DFT results

Compound, Symmetry, Theory, Cell volume V (12 atoms) [Å³], Volume per atom [Å³]
Pd4GeSi, #12, DFT (PBEsol), 187.5, 15.62